We ran r2SCAN+rVV10 on InS3TlU in Cmcm, no. 63 and found that its unit-cell volume (24 atoms) is 664.1 Å³.
We ran WC on AsClMg2 in P4/mmm, no. 123 and found that its unit-cell volume is 80.61 Å³ and its number of atoms in the cell is 4.